orthorhombic LaAu10Bi (space group Pmmm) by r2SCAN meta-GGA => conventional cell volume (12 atoms) 251.4 Å³
Ba6AsS3Cl2 (space group C2/m) by r²SCAN+rVV10 => cell volume (Z = 2) 797.0 Å³
NdCuOTe (space group P4/nmm) by r²SCAN+rVV10 => unit cell volume (Z = 2) 156.2 Å³, volume per atom 19.52 Å³
half-Heusler YNiBi by DFT-LDA => cell volume 254.2 Å³, number of formula units Z 4